crystal & space group & case & functional & remark & result \\
\hline
V2MoFe & Fm-3m & - & r²SCAN & metallic, and in good metals electrons carry most of the heat & bulk-to-shear modulus ratio 1.62; longitudinal speed of sound 6.20 km/s; transverse sound velocity 3.61 km/s; mean sound speed 4.00 km/s; Debye temperature 501 K; κ$_{ph}$,min 1.3 W/m-K \\
C11H8BrN3O & P-1 & - & HSE & - & calculated band gap E$_g$ 3.10 eV \\
LaMgAuP2 & P3m1 & - & r²SCAN & - & electron polaron coupling constant α 0.456; polaron binding energy E$_{pol}$ (electron) 15 meV; polaron effective mass m*$_p$ (electron) 0.52 m_e; hole Fröhlich coupling constant 0.373; hole-polaron binding energy E$_b$ 12 meV; hole polaron effective mass 0.41 m_e \\
Cl6 In1 Na1 Pb1 & P-31c & - & r2SCAN+rVV10 & - & magnitude of the Cl quadrupole coupling constant 24.5 MHz; highest nuclear quadrupole resonance frequency of chlorine 12.8 MHz \\
B1 La1 P1 Rh3 & Cmcm & - & r²SCAN & - & product of resistivity and electron mean free path along the least favourable axis 40.0 ×10⁻¹⁶ Ω m² \\
S2 Se2 Sn7 Te3 & R-3m & - & r²SCAN & - & lowest q = 0 optical phonon frequency ν$_{opt}$ (minus sign if imaginary) -76.54 cm-1 \\
MoO3 & Pna21 & F on O's site, site 4a at 0.25 0.27 0.04, in the growth that favours it most & r2SCAN with HSE06 band edges & further charges may be stable & energy of formation for net charge +1 with the electron chemical potential at the VBM -2.49 eV \\
Na3HfV2S6 & C2/m & - & r²SCAN & - & effective mass m$_n$* for electrons 5° away from [101] 7.5 m_e; electron effective mass along b 29 m_e \\
MgZn3Se4 & I-42m & - & r²SCAN & - & ordinary index of refraction n$_o$ (E ⊥ c) 2.401; n (E ∥ c) 2.398 \\
C$_6$H$_8$O$_3$ & P2$_1$/c & - & r2SCAN+rVV10 shifted to the HSE06 gap & - & refractive index at 589 nm at 47° to the c axis 1.60; refractive index along the b axis at 589 nm 1.61; refractive index n at 25° from [100] (λ = 589 nm) 1.68 \\
Ag1 Al1 Ba1 & P2$_1$/c & - & r²SCAN & - & first-neighbor distance r(Ag–Al) 2.60 Å; first-neighbor distance r(Ba–Ag) 3.23 Å \\
Ru1 Si2 W1 & P-6m2 & - & PET-OMAD-S (machine-learned potential) & without LO-TO splitting & highest-frequency Γ mode without LO–TO splitting 459 cm-1 \\
CsLaTa2O7 & P4/mmm & - & r²SCAN & - & average Bader volume per Cs atom 34.4 Å3; average Bader volume per La atom 17.3 Å3; average Bader volume per Ta atom 9.4 Å3; average Bader volume per O atom 14.7 Å3 \\
As3 Ge2 P1 Zn2 & C2 & - & r²SCAN & signs depend on the cell's orientation & piezoelectric coefficient d$_{34}$ -1.4 pC/N; piezoelectric coefficient d$_{36}$ -0.6 pC/N \\
Mn2ZnC & R-3m & - & PBEsol+DMFT at 600 K with a fixed double counting, paramagnetic & - & energy gap from paramagnetic DMFT 0.0 eV; instantaneous local moment (DFT+DMFT) 2.58 Bohr magnetons; DMFT persistent local moment 1.90 Bohr magnetons \\
Cu2 Pd1 & C2/m & +2.4% [100] uniaxial strain, lateral dimensions fixed & GGA-PBEsol & - & density of electronic states g(E) within roughly 0.2 eV on either side of the Fermi level 0.367 states/eV per atom; elastic strain energy 5.487 meV atom⁻¹; uniaxial stress σ (positive in tension) 5.618 GPa \\